* Fe2Ga7N9 (space group P31m): r2SCAN+rVV10 unit cell volume (Z = 1) 203.4 Å³, volume per atom 11.30 Å³
* IrWO₅ (space group Amm2): CHGNet 0.3.0 (machine-learned potential) unit cell volume 192.3 Å³, number of atoms in the cell 14, volume per atom 13.73 Å³
* ZnSi (space group R3̄m): DFT-r2SCAN cell volume V (hexagonal axes, 12 atoms) 174.6 Å³, volume per atom 14.55 Å³
* Zr₂CN (space group P3̄m1): PET-OMAD-S (machine-learned potential) unit-cell volume (Z = 3) 147.1 Å³
* Sn₅Te₆ (space group R3̄m): r2SCAN+rVV10 volume of the unit cell (hexagonal axes, 33 atoms) 1051 Å³
* Ge₇Si (space group P4̄m2): GFN1-xTB (tight binding) volume of the unit cell (8 atoms) 192.3 Å³
* V3Mo6Cr2 (space group C2/m): DFT-r2SCAN volume of the unit cell 318.8 Å³, number of formula units Z 2
* LaYLu₄N₆ (space group C2): PET-MAD-S 1.6 (machine-learned potential) volume of the unit cell (24 atoms) 341.6 Å³
* Pb₃Sn (space group P6₃/mmc): r2SCAN+rVV10 cell volume (Z = 2) 235.4 Å³, volume per atom 29.43 Å³
* D03 Fe₃Ni: DFT-PBEsol unit cell volume 177.6 Å³, number of atoms in the cell 16
* Ge2BiSc3Te8 (space group Pm): r2SCAN+rVV10 cell volume 426.0 Å³, number of formula units Z 1
* ZrSiO₄ (space group P2/c): PET-MAD-S 1.6 (machine-learned potential) conventional cell volume 134.1 Å³, number of atoms in the cell 12
* WSi₂As₂P₂ (space group R3m): r2SCAN+rVV10 cell volume (hexagonal axes, 21 atoms) 417.1 Å³
* half-Heusler MgAuSn (space group F4̄3m): HISS unit cell volume (12 atoms) 266.0 Å³
* palmierite-type Ba₃Nb₂O₈: PET-OMAD-S (machine-learned potential) conventional cell volume (hexagonal axes, 39 atoms) 666.3 Å³, volume per atom 17.08 Å³
* CaGdLi2Pb2 (space group C2/m): DFT-r2SCAN unit cell volume (12 atoms) 304.2 Å³
* perovskite BaZrS3 (space group Pnma): revTPSS volume of the conventional unit cell (Z = 4) 500.6 Å³
* TiV₃Pb₂Ge₂ (space group P3m1): DFT-PBEsol cell volume (8 atoms) 143.8 Å³
* PtTa2Te5Se (space group Cm): r2SCAN+rVV10 volume of the conventional unit cell 482.5 Å³, number of formula units Z 2
* Li₁₈Cu₅Cl₁₅ (space group Amm2): optB86b-vdW unit cell volume (76 atoms) 1220 Å³
* Rb3CoH6 (space group Fm-3m): DFT-PBEsol unit cell volume 597.1 Å³, number of atoms in the cell 40
* LiAgBr₄ (space group C2/c): r2SCAN+rVV10 unit cell volume (24 atoms) 634.8 Å³
* RbHg₂ (space group P6/mmm): DFT-r2SCAN unit cell volume 107.6 Å³, number of formula units Z 1, volume per atom 35.86 Å³
* C₁₆H₁₆N₂O₄ (space group P1̄): r2SCAN+D3(BJ) unit cell volume 341.4 Å³, number of formula units Z 1
* ScNi₄Al (space group Cmmm): optB86b-vdW unit-cell volume 157.1 Å³, number of atoms in the cell 12, volume per atom 13.10 Å³
* Li₂Ru₂Ge₂B (space group I4mm): DFT-r2SCAN unit cell volume 218.8 Å³, number of atoms in the cell 14
* In3Te (space group R-3m): DFT-PBEsol unit cell volume (hexagonal axes) 341.2 Å³, number of atoms in the cell 12
* Zr₂NbIn (space group P4/mmm): DFT-r2SCAN unit cell volume (Z = 1) 85.28 Å³
* B1 HoN: DFT-r2SCAN cell volume V (Z = 4) 114.1 Å³
* rhombohedral Bi: DFT (LDA) cell volume (hexagonal axes) 203.4 Å³, number of atoms in the cell 6, volume per atom 33.90 Å³
* Fe(OH)₂F (space group Cc): DFT-r2SCAN unit-cell volume (24 atoms) 209.3 Å³
* AuSb₄ (space group Ccce): DFT-PBEsol unit cell volume 521.6 Å³, number of formula units Z 4, volume per atom 26.08 Å³